Computed values

formula; space group; functional; remark; result
YNbO₄(010) [C2/c] with a TiAl₃(112) [I4/mmm] overlayer, lattice match 2; -; r2SCAN+rVV10 with HSE06 band edges; this method failed a lab check: a barrier's change between two metals on one substrate; "n-type barrier height 0.433 eV; p-type barrier height 4.75 eV"
Lu3Au3Bi4; I-43d; HSE06; -; theoretical E_g 0.51 eV